Computed values

Task: estimate the r2SCAN+U result for Mn$_3$SbO$_6$ in R3.
Answer: maximum local magnetic moment 4.18 μ_B, μ$_{0M}$ 0.41 T, spin polarization ratio at the Fermi energy (absolute value) 100 % and lowest energy among non-FM spin configurations, referenced to FM -19 meV per magnetic atom

Task: estimate the PBE result for BaTm$_2$NiO$_5$ in Immm (remark: 4f moments left out).
Answer: maximum local magnetic moment 1.38 μ_B, μ$_{0M}$ 0.00 T and lowest energy among non-FM spin configurations, referenced to FM -148 meV per magnetic atom

Task: estimate the r2SCAN+U result for CaMnO$_2$ in P4$_2$/mmc.
Answer: maximum local magnetic moment 4.25 μ_B, μ$_{0M}$ 0.00 T and lowest energy among non-FM spin configurations, referenced to FM -24 meV per magnetic atom

Task: estimate the r²SCAN result for TiMnAs$_2$ in P$\bar{3}$m1.
Answer: maximum local magnetic moment 3.78 μ_B, μ$_{0M}$ 0.70 T, spin polarization ratio at the Fermi energy (absolute value) 1 % and lowest energy among non-FM spin configurations, referenced to FM 42 meV per magnetic atom

Task: estimate the r²SCAN result for LiFeCr$_2$O$_8$ in P$\bar{4}$.
Answer: maximum local magnetic moment 3.60 μ_B, μ$_{0M}$ 0.00 T and lowest energy among non-FM spin configurations, referenced to FM -21 meV per magnetic atom

Task: estimate the r2SCAN+U result for AgMoF6 in P42/mcm (remark: the magnetic order is undecided).
Answer: maximum local magnetic moment 0.54 μ_B, μ$_{0M}$ 0.10 T and lowest energy among non-FM spin configurations, referenced to FM -0.1 meV per magnetic atom

Task: estimate the r²SCAN result for gadolinium oxyhydroxide in P2$_1$/m.
Answer: maximum local magnetic moment 6.86 μ_B, μ$_{0M}$ 0.00 T and lowest energy among non-FM spin configurations, referenced to FM -5 meV per magnetic atom

Task: estimate the PBE result for Co$_2$Pt$_2$Zn in Immm.
Answer: maximum local magnetic moment 1.83 μ_B, μ$_{0M}$ 0.00 T, spin polarization ratio at the Fermi energy (absolute value) 0.0 % and lowest energy among non-FM spin configurations, referenced to FM -5 meV per magnetic atom

Q: What does r²SCAN give for GdCr$_2$GaGe in I4mm?
A: The maximum local magnetic moment is 7.11 μ_B, the μ$_{0M}$ is 0.90 T, the spin polarization ratio at the Fermi energy (absolute value) is 4 % and the lowest energy among non-FM spin configurations, referenced to FM is -220 meV per magnetic atom.

Q: What does r²SCAN give for Pb$_2$MgIrO$_6$ in C2/m?
A: The maximum local magnetic moment is 0.92 μ_B, the μ$_{0M}$ is 0.00 T, the spin polarization ratio at the Fermi energy (absolute value) is 0.0 % and the lowest energy among non-FM spin configurations, referenced to FM is -113 meV per magnetic atom.

Q: What does r2SCAN+U give for Mn$_3$Pd$_2$F$_{10}$ in Pnnm?
A: The maximum local magnetic moment is 4.20 μ_B, the μ$_{0M}$ is 0.00 T and the lowest energy among non-FM spin configurations, referenced to FM is -77 meV per magnetic atom.

Q: What does r2SCAN+U give for Li$_2$FeF$_4$ in Pbam (remark: the magnetic order is undecided)?
A: The maximum local magnetic moment is 3.43 μ_B, the μ$_{0M}$ is 0.62 T and the lowest energy among non-FM spin configurations, referenced to FM is 0.0 meV per magnetic atom.